* VPd7 (space group I4/mmm), +1% uniaxial strain along [110]: MEAM (force field) V/N 14.6 Å3/atom